Ti4C3O (space group R-3m, no. 166), (0001) surface plane by DFT (r2SCAN) -> surface energy σ 1.41 J m⁻²
CaLaAgSe2S (space group Pnma, no. 62), (012) surface plane by DFT (r2SCAN) -> surface energy σ 0.66 J m⁻²
Sr2Pt2Pd2P3 (space group I-4m2, no. 119), (100) surface plane, 8.3 Å film by r2SCAN+D3(BJ)-ATM (remark: doubtful: it includes the strain energy of another functional's geometry) -> surface energy σ 1.43 J m⁻²
Cu8InGa7O16 (space group C2/m, no. 12), (010) surface plane by DFT (r2SCAN) -> surface energy σ 1.01 J m⁻²